Calculated properties

Y2CoIrGa4 (Amm2) | r²SCAN | mean Bader basin volume (Y): 15.3 Å³ | mean Bader basin volume (Co): 16.5 Å³ | mean Bader basin volume (Ir): 24.2 Å³ | mean Bader basin volume (Ga): 17.8 Å³